Computed values

* YPo (P6_3/mmc, no. 194): PBEsol+SOC DOS within ~0.2 eV of E_F 0.697 states/eV per atom
* CoPdAg2In (P3m1, no. 156), +2.4% biaxial strain in the (0001) plane: LDA (VWN) DOS within ~0.2 eV of E_F 1.384 states/eV per atom, spin polarisation in the vicinity of the Fermi level -73.96 %, largest local spin magnetic moment μ_spin 1.818 Bohr magnetons
* Hf2W3 (R-3m): PBEsol DOS within ~0.2 eV of E_F 0.910 states/eV per atom, Hill-averaged shear modulus G_H 73.99 GPa, isotropic Young's modulus in the Voigt–Reuss–Hill (VRH) scheme 198.8 GPa, second-order elastic constant C11 301.0 GPa, second-order elastic constant C12 160.5 GPa, second-order elastic constant C13 163.2 GPa
* Nb2W2Mo3 (C2/m, no. 12): PBEsol DOS within ~0.2 eV of E_F 0.498 states/eV per atom, Hill-averaged shear modulus G_H 117.1 GPa, isotropic Young's modulus in the Voigt–Reuss–Hill (VRH) scheme 306.0 GPa, Hill-averaged Poisson ratio 0.306, polycrystalline P-wave velocity 5.794 km s⁻¹, polycrystalline transverse sound velocity 3.062 km s⁻¹
* Zr2Ga (I4/mcm, no. 140): HISS+SOC DOS within ~0.2 eV of E_F 0.764 states/eV per atom
* V2MnPd6 (C2/m, no. 12), (001) face, 7.7 Å film: TM DOS within ~0.2 eV of E_F 0.869 states/eV per atom, spin polarisation in the vicinity of the Fermi level 14.85 %, largest local spin magnetic moment μ_spin 3.920 Bohr magnetons
* Zr5MoRh4 (P4/mmm, no. 123), (110) face, 4.7 Å film: r2SCAN (remark: doubtful) DOS within ~0.2 eV of E_F 0.893 states/eV per atom
* MgTiAg4 (Cmmm): HSE06 DOS within ~0.2 eV of E_F 0.329 states/eV per atom
* Sb3GaS4Te2 (Cm, no. 8): PBEsol+D3(BJ) DOS within ~0.2 eV of E_F 0.281 states/eV per atom
* Hf2PdSi2 (P4/mbm, no. 127): LDA DOS within ~0.2 eV of E_F 0.351 states/eV per atom
* MgTi (Cmme, no. 67): r2SCAN DOS within ~0.2 eV of E_F 0.518 states/eV per atom, Fermi-surface average of v_F 3.208 10⁵ m/s, direction-averaged ω_p 3.533 eV, ρ × λ (directional average) 20.07 10⁻¹⁶ Ω m²
* MnIrPtAl (F-43m): HSE06 DOS within ~0.2 eV of E_F 0.198 states/eV per atom, spin polarisation in the vicinity of the Fermi level 80.19 %, largest local spin magnetic moment μ_spin 4.202 Bohr magnetons
* Pd2Au3CuSn6 (P-3m1), (10-10) surface, 3.6 Å film: HSE06 DOS within ~0.2 eV of E_F 0.502 states/eV per atom
* Nb2Ru5Al (Pmmm, no. 47): LDA DOS within ~0.2 eV of E_F 0.889 states/eV per atom
* Sr2RuFeSe6 (C2/m): PBEsol (remark: not the ground state) DOS within ~0.2 eV of E_F 0.860 states/eV per atom, spin polarisation in the vicinity of the Fermi level -17.68 %, largest local spin magnetic moment μ_spin 2.983 Bohr magnetons
* V2CGe MAX phase, at 3 GPa: revTPSS DOS within ~0.2 eV of E_F 0.624 states/eV per atom
* Ti2O (Cmcm, no. 63): HSE06 DOS within ~0.2 eV of E_F 0.235 states/eV per atom
* BaLuPd2Ga2 (P-3m1, no. 164): r2SCAN DOS within ~0.2 eV of E_F 0.693 states/eV per atom, direction-averaged ω_p 4.249 eV, Drude plasma frequency for light polarized in the basal plane 4.938 eV, ρ × λ (directional average) 15.02 10⁻¹⁶ Ω m², bulk resistivity × MFP, basal plane 11.82 10⁻¹⁶ Ω m², out-of-plane (c-axis) ρλ product 32.80 10⁻¹⁶ Ω m²
* Y2MnGa3 (P6_3/mmc, no. 194), (10-10) face, 9.5 Å film: HSE06 DOS within ~0.2 eV of E_F 0.280 states/eV per atom, spin polarisation in the vicinity of the Fermi level 28.80 %, largest local spin magnetic moment μ_spin 4.201 Bohr magnetons
* WRuCoPd (Pmmm, no. 47): HSE06 DOS within ~0.2 eV of E_F 0.430 states/eV per atom, spin polarisation in the vicinity of the Fermi level 21.35 %, largest local spin magnetic moment μ_spin 2.010 Bohr magnetons
* Mo2ReS5Te (Cm, no. 8): rVV10 DOS within ~0.2 eV of E_F 0.429 states/eV per atom, Hill-averaged shear modulus G_H 26.49 GPa, isotropic Young's modulus in the Voigt–Reuss–Hill (VRH) scheme 66.82 GPa, Hill-averaged Poisson ratio 0.261
* ScTaAu8 (P4/m): HSEsol DOS within ~0.2 eV of E_F 0.235 states/eV per atom
* ordered TiCuGe0.5Si0.5Sb (P-4m2, no. 115): WC DOS within ~0.2 eV of E_F 0.342 states/eV per atom
* Zr3NiAgCuAl3 (P-6, no. 174): SCAN DOS within ~0.2 eV of E_F 0.469 states/eV per atom
* C49 ZrSi2: r2SCAN DOS within ~0.2 eV of E_F 0.222 states/eV per atom, direction-averaged ω_p 3.752 eV, ρ × λ (directional average) 23.80 10⁻¹⁶ Ω m²
* Sr2ZnCd3Al2Si2 (C2): PBEsol DOS within ~0.2 eV of E_F 0.247 states/eV per atom
* Mg4Sc5Ni (P4/mmm, no. 123), -1% uniaxial strain along [001]: r2SCAN DOS within ~0.2 eV of E_F 0.846 states/eV per atom, strain-induced change in total energy 0.319 meV/atom, σ_uniaxial (tensile > 0) -0.347 GPa
* α-WC, -1.5% uniaxial strain along [11-20]: LDA DOS within ~0.2 eV of E_F 0.121 states/eV per atom
* HfZr2CN2 (I4/mmm, no. 139), (110) face, 11.4 Å film: MS0 DOS within ~0.2 eV of E_F 0.255 states/eV per atom
* TiMo (I4/mmm, no. 139): SG4 DOS within ~0.2 eV of E_F 1.318 states/eV per atom
* TiAgZn2 (Fm-3m, no. 225): WC DOS within ~0.2 eV of E_F 0.635 states/eV per atom, Fermi-surface average of v_F 3.280 10⁵ m/s
* NiSnSb (F-43m, no. 216): PBEsol DOS within ~0.2 eV of E_F 0.625 states/eV per atom, Fermi-surface average of v_F 6.672 10⁵ m/s, second-order elastic constant C11 151.7 GPa, second-order elastic constant C12 65.48 GPa, second-order elastic constant C44 -6.58 GPa